DFT results

Crystal, Space group, Method, Result
L10 FePt, "P4/mmm, no. 123", PBE, cell volume (2 atoms) 28.02 Å³
tetragonal intermetallic W2FePt9, "P4/mmm, no. 123", BEEF-vdW, volume of the unit cell 187.7 Å³; number of atoms in the cell 12
rhombohedral chromium molybdenum iodide (CrMoI6), "R3, no. 146", r2SCAN+rVV10, volume of the conventional unit cell (hexagonal axes) 838.8 Å³; number of formula units Z 3; volume per atom 34.95 Å³
rhombohedral hafnium zirconium vanadium nitride (HfZr2V2N5), "R-3m, no. 166", PET-MAD-S 1.6 (machine-learned potential), conventional cell volume (hexagonal axes) 319.6 Å³; number of atoms in the cell 30; volume per atom 10.65 Å³
rhombohedral calcium nickel oxide (Ca4NiO6), "R-3c, no. 167", PBEsol, unit-cell volume (hexagonal axes) 784.3 Å³; number of atoms in the cell 66
zinc selenide (ZnSe), -, rSCAN, conventional cell volume 181.8 Å³; number of formula units Z 4; volume per atom 22.73 Å³
triclinic intermetallic SrCa3Ni, "P-1, no. 2", r2SCAN+rVV10, unit cell volume (10 atoms) 357.9 Å³
Cs2FeH8, I-42m, r2SCAN, unit cell volume 379.5 Å³; number of atoms in the cell 22
tetragonal intermetallic Hf5Rh4Cu, "P4/mmm, no. 123", r2SCAN, cell volume V 171.2 Å³; number of atoms in the cell 10
BiPd, P63/mmc, PBE, unit-cell volume 93.13 Å³; number of formula units Z 2
rhombohedral InAsTe3, "R3m, no. 160", r2SCAN+rVV10, "cell volume (hexagonal axes, 15 atoms) 490.8 Å³"
Sc4S, R-3m, HSEsol, "unit-cell volume (hexagonal axes, Z = 3) 332.1 Å³; volume per atom 22.14 Å³"